Computed values

With r2SCAN, we obtain for the (11-22) surface of Y5Ge3 (P63/mcm) a surface energy of 1.23 J/m2.
Calculations on Ga5NP4 (Imm2, No. 44) with HSE06@PBE yield a calculated band gap of 1.04 eV.
Calculations on SrCu4P2 (R-3m) with PBEsol yield a bulk modulus of 101 GPa.
Calculations on Fm-3m NaBr(100) on P4/nmm BaHfN2(001) with r2SCAN+rVV10 yield a work of separation of 0.627 J/m², a shortest distance across of 2.83 Å and an interface dipole of 1.97 eV.
Calculations on C10H17Cl3CuN4O (P-1) with r2SCAN+rVV10 yield an electrons per atom (filled shells, N 2p) of 3.3, a band centre from the valence band top (filled shells, N 2p) of -6.04 eV, an electrons per atom (filled shells, H 1s) of 0.6, a band centre from the valence band top (filled shells, H 1s) of -5.60 eV, an electrons per atom (filled shells, Cu 3d) of 9.3 and a band centre from the valence band top (filled shells, Cu 3d) of -2.03 eV.
Calculations on Na2AgCrBr6 (R3, No. 146) with r2SCAN with spin–orbit coupling yield a magnetic anisotropy constant of -0.011 MJ/m³ and a spin magnetisation of 0.13 T.
Calculations on NiPt3Se8 (R-3m) with r2SCAN+rVV10 yield a bulk modulus of 42 GPa.
With HSE06, we obtain for As_Te in marcasite-type osmium ditelluride (remark: further charges may be stable) a transition level above valence band (+1/-1) of 0.11 eV and a transition level below conduction band (+1/-1) of 1.01 eV.
Calculations on HfTaW2O8 (C2/m) (on the lattice of HfTaTi2O8) with r2SCAN yield a mean distance to the nearest neighbour of 1.996 Å and a mean distance from the W site to its 6 nearest neighbours of 2.022 Å.
Calculations on La2Zn5Al3 (P-4m2, No. 115) with r2SCAN yield an energy of formation of -0.43 eV/atom.
With r2SCAN, we obtain for YPdCuSn2 (I-4m2, No. 119) a field gradient Vzz (Y) of 1.39 ×10²¹ V/m², a field gradient's asymmetry (Y) of 0.00, a field gradient Vzz (Cu) of 0.32 ×10²¹ V/m², a field gradient's asymmetry (Cu) of 0.00, a quadrupole coupling size (Cu) of 1.69 MHz and a highest NQR line (Cu) of 0.845 MHz.
With r2SCAN+rVV10, we obtain for Cs4Rb2BiSb (P-6m2, No. 187) a mean Bader basin volume (Cs) of 46.2 Å³, a mean Bader basin volume (Rb) of 35.2 Å³, a mean Bader basin volume (Bi) of 77.4 Å³ and a mean Bader basin volume (Sb) of 75.2 Å³.
With MACE-MPA-0 (machine-learned potential), we obtain for ZrVCr4 (F-43m, No. 216) an energy of formation of 0.05 eV/atom.
Calculations on Sc5SbTe4 (R-3m, No. 166) with r2SCAN with the coupling to phonons yield a Sommerfeld coefficient γ in r2SCAN of 18.14 mJ/(mol K²).
Calculations on TiTa2GeC2 (P63/mmc, No. 194) with r2SCAN yield a bulk modulus of 227 GPa.
With r2SCAN, we obtain for Yb2Cr2C3 (C2/m) a mean Bader basin volume (Yb) of 15.1 Å³, a mean Bader basin volume (Cr) of 10.3 Å³ and a mean Bader basin volume (C) of 14.2 Å³.
Calculations on fcc silver(111) on trigonal platinum disulfide (0001) with r2SCAN+rVV10 yield a shortest distance across of 2.54 Å and an interface dipole of -0.791 eV.
With r2SCAN, we obtain for Cu2CoGa (F-43m, No. 216) an interband ε2 (3 eV) of 7.2 and an interband ε2 (5 eV) of 8.9.
Calculations on V_Sb in GaAlSb2 (P-4m2, No. 115) with HSE06 yield a transition level above valence band (-2/-3) of 0.85 eV and a transition level below conduction band (-2/-3) of 0.25 eV.
With HSE06, we obtain for uranyl molybdate (P21/c, No. 14) a lattice thermal conductivity along a at 300 K by the Boltzmann equation in HSE06 of 0.97 W/(m K), a lattice thermal conductivity along b at 300 K by the Boltzmann equation in HSE06 of 0.44 W/(m K), a lattice thermal conductivity along c at 300 K by the Boltzmann equation in HSE06 of 0.81 W/(m K), a free path beyond which half of the heat is carried at 300 K by the Boltzmann equation in HSE06 of 2.3 nm, a mean lattice thermal conductivity with one isotope of each element at 300 K by the Boltzmann equation in HSE06 of 0.72 W/(m K) and a share of the heat-carrying phonons' scattering that is by four-phonon collisions at 300 K by the Boltzmann equation in HSE06 of 49.6 %.
Calculations on Ag2Tl (Cm, No. 8) (keeping the Ag2Al lattice) with PET-OMat-S (machine-learned potential) yield a lowest optical phonon at the zone centre (negative if imaginary) of 58.36 cm⁻¹.
With r2SCAN, we obtain for La3Au2Zn9 (Immm) a states at the Fermi level of 0.56 per eV per atom.
Calculations on LiAcNpO5 (C2/c, No. 15) with r2SCAN+U yield a mean Bader basin volume (Li) of 3.2 Å³, a mean Bader basin volume (Ac) of 23.1 Å³, a mean Bader basin volume (Np) of 13.9 Å³ and a mean Bader basin volume (O) of 16.3 Å³.
With r2SCANh, we obtain for K2CuSb (Cmcm, No. 63) an energy of formation of -0.45 eV/atom.